Calculated properties

compound  symmetry  case  method  remark  result
HfSe2 on MoSi2N4  -  -  r2SCAN+rVV10 with HSE06 band edges  this method failed a lab check: barrier for holes  valence band step from HfSe2 to MoSi2N4 -0.090 eV
RbNpF6  R-3  -  r2SCAN+U  -  absolute local spin moment on Np including SOC 1.66 Bohr magnetons; total spin magnetic moment with spin-orbit coupling 1.88 μB per formula unit
tetragonal tantalum phosphide (103) grown on tetragonal niobium phosphide (103)  -  -  r2SCAN+rVV10  -  separation work 2.68 J/m2; minimum atom–atom distance between film and substrate 2.54 Å; Φ(TaP) − Φ(NbP) -0.02 eV
Ca2NI  P63/mmc  at 1.5 GPa  r2SCAN  -  lowest optical phonon frequency at Γ (imaginary shown as negative) 55.45 cm^-1; mean high-frequency relative permittivity 5.216; zero-frequency electronic refractive index (directional average) 2.284; birefringence Δn (n_e − n_o) 0.012
rhombohedral La4ON2  R-3m  -  r2SCAN+rVV10  -  size of the N NMR quadrupolar coupling C_Q 0.144 MHz; highest pure quadrupole resonance frequency of nitrogen 0.108 MHz
Cs2TeCl4I2  I4/mmm  at 3 GPa  r2SCAN+rVV10  -  mean atomic volume 31 Å3/atom
Nd2PtAl3  R-3m  -  r2SCAN  -  formation energy from the elements -0.8 eV atom⁻¹
trigonal SnGeSi4  P3m1  -  PBEsol  -  mean atomic volume 23 Å3/atom
monoclinic CoInNi4  Pm  -  HSE06  doubtful: it includes the strain energy of another functional's geometry  formation energy from the elements 0.0 eV atom⁻¹
SmAlO3  Pnma  -  r2SCAN  -  centroid of the Sm-projected phonon DOS 139 cm^-1; centroid of the Al-projected phonon DOS 436 cm^-1; centroid of the O-projected phonon DOS 462 cm^-1
trigonal Y3CuAl3Si2  P31m  substitutional gallium impurity at the aluminum site (Ga_Al), site fraction 1/9  r2SCAN+SOC  doubtful: it includes the strain energy of another functional's geometry  substitution energy 0.0 eV
tetragonal Ba2AuAlO4  P4/mmm  -  MACE-MPA-0 (machine-learned potential)  -  mean atomic volume 16 Å3/atom
hexagonal BaAlSi  P-6m2  -  r2SCAN  -  modulus of rigidity 40.7 GPa; elastic modulus (E) 96.8 GPa; Poisson coefficient 0.19; ρ 3.82 g/cm3; bulk modulus B 50.8 GPa; universal anisotropy index A^U 0.14
tetragonal Gd2Cu2In(201) surface  P4/mbm  outermost layer Cu, subsurface Gd  r2SCAN  -  surface energy γ 1.1 J/m2
monoclinic TlAgBe2Cl6  C2/c  -  r2SCAN  -  electric field gradient (EFG) V_zz at thallium nuclei 6.77 ×10²¹ V/m²; η_Q(Tl) 0.72; electric field gradient (EFG) V_zz at silver nuclei -2.68 ×10²¹ V/m²; η_Q(Ag) 0.72; electric field gradient (EFG) V_zz at beryllium nuclei -0.29 ×10²¹ V/m²; η_Q(Be) 0.65
Rb6AuI3Br2  C2/m  -  r2SCAN+rVV10  -  electric field gradient (EFG) V_zz at bromine nuclei -1.29 ×10²¹ V/m²; η_Q(Br) 0.05; size of the Br NMR quadrupolar coupling C_Q 9.62 MHz; highest pure quadrupole resonance frequency of bromine 4.81 MHz